Computed values

At the TASK level, CB₄Cl₆O (space group R3m) (applied [11-20]–[0001] shear of +3%) (remark: doubtful) shows an orientationally averaged effective hole mass (harmonic average) of 5.282 m0.
At the PBE0 level, F replacing O (F_O) in ordered Hf₀.₅Zr₀.₅O₂ (space group Pc) (ordered alloy structure) shows a transition level ε(+/0) measured from the VBM of 5.66 eV and a transition level ε(0/-) measured from the VBM of 5.72 eV.
According to DFT-HSE06, the (111) facet of Y₂FeCrO₆ (space group P2₁/c) (top layer O, then 3 O, from the bulk band edges) has a surface ionization energy of 6.68 eV.
According to DFT-r2SCAN, Er3Si5 (space group P-62m) (remark: 4f moments left out) has a magnetization M of 0.00 μB per atom.
At the DFT-HSE06 level, C₆H₁₈Si₂Te (space group C2/c) shows a calculated min. direct gap of 5.13 eV, a calculated band gap with SOC of 4.89 eV and a calculated direct gap Eg,dir with spin-orbit coupling included of 5.08 eV.
According to DFT-r2SCAN, chromium(III) tantalate (CrTaO₄) (space group I4₁md) has a V/N of 10.9 Å3/atom.
At the DFT-HSE06 level, ZnMnF4 (space group C2/c) shows a calculated min. direct gap of 4.82 eV.
At the DFT-r2SCAN level, Cs2ZnGeTe4 (space group I-42m) shows a lowest optical phonon frequency at Γ (imaginary shown as negative) of 37.12 1/cm.
According to DFT-r2SCAN, MgZr2Pt2 (space group P4/mbm) has a hyperbolic bandwidth of 0.00 eV and a mean ε2 over 800–2500 nm (interband only, no Drude term) of 45.
At the r2SCAN+rVV10 level, ordered ReTe₁.₅S₀.₅ (space group P-1) shows a number of electrons in occupied 5d states per Re atom of 5.9, a rhenium 5d band centre (filled states only, valence band top at zero) of -3.13 eV, a number of electrons in occupied 5s states per Te atom of 1.8, a tellurium 5s band centre (filled states only, valence band top at zero) of -11.68 eV, a number of electrons in occupied 5p states per Te atom of 4.1 and a tellurium 5p band centre (filled states only, valence band top at zero) of -3.47 eV.
At the DFT-r2SCAN level, Sc₂RuGa₈ (space group P4/mmm) shows a reflectance at 450 nm of 60 %, a reflectance at 550 nm of 61 %, a reflectance at 633 nm of 60 % and a reflectance at 650 nm of 59 %.
According to DFT-HSE06, F replacing S (F_S) in CsCuS₄ (space group P2₁2₁2₁) (4a (0.18, 0.9, 0.1)) has a transition level ε(+/0) measured from the VBM of 0.31 eV, a transition level ε(+/0) measured down from the CBM of 2.54 eV, a transition level ε(0/-) measured from the VBM of 1.29 eV and a transition level ε(0/-) measured down from the CBM of 1.56 eV.
According to r2SCAN+rVV10, Ba₂SrCaSb₂O (space group Immm) has a number of electrons in occupied 5p states per Ba atom of 6.0, a barium 5p band centre (filled states only, valence band top at zero) of -13.46 eV, a number of electrons in occupied 5s states per Sb atom of 1.8, an antimony 5s band centre (filled states only, valence band top at zero) of -8.12 eV, a number of electrons in occupied 5p states per Sb atom of 4.9 and an antimony 5p band centre (filled states only, valence band top at zero) of -1.26 eV.
According to HSE06+D3(BJ), Hf₂SnS₂Se₄ (space group P3m1) (-1% [11-20] uniaxial strain) (remark: without LO-TO splitting) has a top zone-centre optical mode of 348 1/cm.
At the DFT-PBEsol level, Ti₅MoC₃N₃ (space group P3m1) shows a compression modulus of 295 GPa.
At the DFT-r2SCAN level, Ca₂LaCu₄Si₄ (space group Immm) shows a CIE L* of 72, a CIELAB a* of 5, a CIELAB b* of -2 and a C* value in CIELAB color space of 6.
At the DFT-r2SCAN level, YPt10Bi (space group Pmmm) shows a free-carrier plasma frequency of 4.38 eV, a r.m.s. Fermi speed of 4.41 ×10⁵ m/s, a resistivity–mean free path product (ρλ) of 12.1 ×10⁻¹⁶ Ω m², a minimum plasma energy ħω_p of 3.99 eV, a largest principal plasma frequency of 5.02 eV and a ρ0λ along the best axis of 8.92 ×10⁻¹⁶ Ω m².
According to HISS+SOC, Al5P2As2Sb (space group I-4m2) has a calculated Eg of 1.71 eV.
At the DFT (LDA) level, SnNi₂AuIn₂ (space group Cmmm) shows a density of electronic states g(E) within roughly 0.2 eV on either side of the Fermi level of 0.521 states/eV per atom.
According to r2SCAN+rVV10, Fr₂ZrSe₃ (space group Cmcm) has an energy above the convex hull of 0.0 meV per atom, a density of 5.61 g cm⁻³ and a ΔEf with SOC of -1.600 eV per atom.
According to PET-OMAD-S (machine-learned potential), Pb2Mg2S3Se (space group R-3m) has a lowest optical phonon frequency at Γ (imaginary shown as negative) of 47.63 1/cm.
At the DD-RSH-CAM level, F replacing Se (F_Se) in ordered CdTe₀.₇₅Se₀.₂₅ (space group Pmm2) shows a transition level ε(+/-) measured from the VBM of 1.46 eV and a transition level ε(+/-) measured down from the CBM of 0.32 eV.
According to rVV10, a 2D slab of ZrSnTe₄ (space group P2/m) (1L nanosheet) has an energy of cleavage of 0.40 J/m².
According to rVV10, TaNbI6Br2 (space group C2) (+0.75% uniaxial strain along [010]) has a V/N of 34.7 Å3/atom.
At the DFT-r2SCAN level, SrCu₂O₂ (space group I4₁/amd) shows an electronic dielectric constant of 5.56, an ionic dielectric constant of 7.99, a refr. index of 2.36, a Δn of 0.071, a below-gap reflectance of 0.164 and an electronic polarisability of 10.5 Å³ per formula unit.
According to HSE06+D3(BJ), PtV2S6 (space group C2/m) (+2% uniaxial strain along [010]) has a density of electronic states g(E) within roughly 0.2 eV on either side of the Fermi level of 0.144 states/eV per atom.
According to DFT-r2SCAN, AgAu₁₂Zn₃ (space group P4/mmm) has an interband contribution to ε2 at 3 eV of 8.8 and an interband contribution to ε2 at 5 eV of 4.5.
At the DFT-PBEsol level, ZrGe₂O₆ (space group P-31m) (applied [11-20]–[0001] shear of +6.75%) shows a lowest optical phonon frequency at Γ (imaginary shown as negative) of 149.0 1/cm, a ⟨ε∞⟩ of 4.723 and a directionally averaged long-wavelength refractive index of 2.173.
At the r2SCAN+rVV10 level, PdRuBr6 (space group C2/m) shows a mean Bader charge on palladium atoms of 0.51 e, a mean Bader charge on ruthenium atoms of 1.05 e and a mean Bader charge on bromine atoms of -0.26 e.
According to DFT-r2SCAN, Sr₃Rh₄Ga₂ (space group C2/m) has an interband contribution to ε2 at 0.5 eV of 50, an interband contribution to ε2 at 0.75 eV of 29, an interband contribution to ε2 at 1 eV of 27, an interband contribution to ε2 at 1.25 eV of 22, an interband contribution to ε2 at 1.5 eV of 19 and an interband contribution to ε2 at 2 eV of 14.
At the DFT-HSE06 level, CaCu₂O₄ (space group I4₁/a) shows a K_HSE06 of 129.8 GPa, a HSE06 shear modulus G of 63 GPa and an elastic modulus E at the HSE06 level of 162 GPa.
At the r2SCAN + SOC level, AgPdO₂ (space group P2/m) (remark: The undoped crystal's own electrons and holes change the coefficient by 10 μV/K or more up to 10¹⁸ per cm³ at 300 K, up to 10²⁰ at 600 K and up to 10²¹ at 900 K, and the second set's often at heavier doping and lower temperature too. Those values, of which some even have their sign reversed, hang on the gap, and on giving electrons and holes the same relaxation time. r2SCAN usually makes a gap too narrow. HSE06 gives these bands a gap of 1.23 eV) shows a zero-doping Seebeck coefficient at 300 K in the third most conductive principal direction of 141 uV/K, a zero-doping Seebeck coefficient at 600 K in the third most conductive principal direction of 77 uV/K and a zero-doping Seebeck coefficient at 900 K in the third most conductive principal direction of 45 uV/K.